Simulation summary

RhPdCuAl [F-43m] was studied in r²SCAN, where its energy above the convex hull equals 40 meV/atom, its cohesive energy per atom equals 4.89 eV atom⁻¹, its density of states at the Fermi level equals 0.20 per eV per atom, its bare Sommerfeld coefficient equals 1.92 mJ/(mol K²) and its density ρ equals 9.43 g/cm^3.
Within r²SCAN, MgMnGe [P4/nmm] is found to have a heat capacity at constant volume (50 K) of 16.2 J/(mol K), a heat capacity at constant volume (100 K) of 44.4 J/(mol K), a heat capacity at constant volume (200 K) of 64.5 J/(mol K), a heat capacity at constant volume (298 K) of 69.9 J/(mol K), a heat capacity at constant volume (600 K) of 73.5 J/(mol K) and a heat capacity at constant volume (1000 K) of 74.4 J/(mol K).
Within PBEsol+DMFT, Ta3Co [Cmcm] is found to have a γ of 14.284 mJ/(mol K²).
Within r²SCAN, BiAu$_3$Ca [Cmcm, No. 63] is found to have an energy above the convex hull of 81 meV/atom, a cohesive energy per atom of 3.36 eV atom⁻¹, a density of states at the Fermi level of 0.43 per eV per atom, a bare Sommerfeld coefficient of 5.05 mJ/(mol K²), a density ρ of 11.9 g/cm^3 and a formation energy with SOC of -0.409 eV atom⁻¹.
Within r²SCAN, MgSr$_2$GeN [P4/mmm, No. 123] is found to have an energy above the convex hull of 132 meV/atom, a cohesive energy per atom of 3.44 eV atom⁻¹, a density of states at the Fermi level of 0.31 per eV per atom, a bare Sommerfeld coefficient of 3.65 mJ/(mol K²) and a density ρ of 4.08 g/cm^3.
Within r²SCAN, GaCaSrSi [Amm2, No. 38] is found to have an energy above the convex hull of 24 meV/atom, a cohesive energy per atom of 3.41 eV atom⁻¹, a density of states at the Fermi level of 0.31 per eV per atom, a bare Sommerfeld coefficient of 2.92 mJ/(mol K²) and a density ρ of 3.43 g/cm^3.
Zn$_2$PtBaP [I4mm, No. 107] was studied in r²SCAN, where its energy above the convex hull equals 100 meV/atom, its cohesive energy per atom equals 3.55 eV atom⁻¹, its density of states at the Fermi level equals 0.31 per eV per atom, its bare Sommerfeld coefficient equals 3.65 mJ/(mol K²), its density ρ equals 8.06 g/cm^3 and its formation energy with SOC equals -0.730 eV atom⁻¹.
Within PBEsol+DMFT, Al$_2$NbZr$_3$C$_2$ [P3m1, No. 156] is found to have a γ of 6.896 mJ/(mol K²).
Ti$_3$O [R32, No. 155] (at 8 GPa) was studied in PBEsol+DMFT, where its γ equals 5.416 mJ/(mol K²).
Within PBEsol+DMFT, Al$_3$Fe$_2$ [P$\bar{3}$m1, No. 164] (on the lattice of Fe2Ga3) is found to have a γ of 37.555 mJ/(mol K²).
Within r2SCAN+rVV10, amorphous Zr31Ti28Al26Hf15 oxide (remark: a learned potential made the glass) is found to have a vibrational entropy S$_{vib}$ at 300 K of 2.06 k_B per atom and a ZPE of 75.3 meV/atom.
Within r²SCAN, Pt$_4$Sc$_3$Ca$_2$ [P2$_1$/c, No. 14] is found to have an energy above the convex hull of 0.0 meV/atom, a cohesive energy per atom of 5.48 eV atom⁻¹, a density of states at the Fermi level of 0.54 per eV per atom, a bare Sommerfeld coefficient of 11.43 mJ/(mol K²), a density ρ of 8.83 g/cm^3 and a formation energy with SOC of -1.122 eV atom⁻¹.
Within r²SCAN, Ag$_6$Cu [I4/mmm, No. 139] is found to have an energy above the convex hull of 35 meV/atom, a cohesive energy per atom of 2.98 eV atom⁻¹, a density of states at the Fermi level of 0.27 per eV per atom, a bare Sommerfeld coefficient of 4.41 mJ/(mol K²) and a density ρ of 10.25 g/cm^3.
Within PBEsol+DMFT, MoV$_2$Te$_6$ [C2/m, No. 12] is found to have a γ of 6.759 mJ/(mol K²).
Fe$_2$SrSe$_6$ [P$\bar{3}$1m, No. 162] (at 1.5 GPa) was studied in PBEsol+DMFT (remark: doubtful: the cells may differ in a second way, such as a distortion that only some of them made, so their differences needn't come from the stated change), where its γ equals 33.039 mJ/(mol K²).
Cu9Co2Sb [P-3m1] was studied in PBEsol+DMFT (remark: not the ground state), where its γ equals 73.85 mJ/(mol K²).